Simulation summary

MgBe2P2 in P-3m1
functional: HSE06
hole Fermi surface complexity factor (HSE06): 1.1
HSE06 hole effective mass along the lightest direction: 0.54 m₀
HSE06 hole effective mass along the heaviest direction: 1.25 m₀
smallest HSE06-calculated vertical energy distance from the hole band to the next band near the VB edge: 0.04 eV
assured valence-band Fermi surface complexity factor Nv*K* from HSE06: 1.1
assured valence-band density of states effective mass at the HSE06 level: 0.70 m₀